DFT results

Within MACE-MPA-0 (machine-learned potential), lacunar spinel Mo4AlS8 [F-43m, No. 216] is found to have a conventional cell volume (52 atoms) of 942.8 Å³.
Within DFT (r2SCAN), orthorhombic TiPd2 [Fmmm, No. 69] is found to have a conventional cell volume of 182.7 Å³, a number of atoms in the cell of 12 and a volume per atom of 15.23 Å³.